Calculated properties

[PET-OMat-S (machine-learned potential)] Sr2RuCoSi2 (P-4m2): unit cell volume (Z = 1) = 146.4 Å³
[DFT-PBEsol] Mg3S2Se (#9): conventional cell volume (24 atoms) = 568.7 Å³
[DFT-HSE06] Hf2CrCd (#123): volume of the unit cell = 76.52 Å³, number of formula units Z = 1
[DFT-r2SCAN] SrNbN2 (#129): cell volume V (Z = 2) = 126.6 Å³
[MACE-MPA-0 (machine-learned potential)] Pb2NbSnO6 (#225): unit cell volume (40 atoms) = 561.4 Å³, volume per atom = 14.03 Å³
[PBE+U] LaTbFeO4 (#36): volume of the conventional unit cell (Z = 4) = 388.4 Å³
[PET-OMat-S (machine-learned potential)] RuIr2TaO8 (#35): cell volume (Z = 2) = 269.9 Å³
[DFT-r2SCAN] Sr2HfPtO6 (#12): unit-cell volume (Z = 2) = 259.1 Å³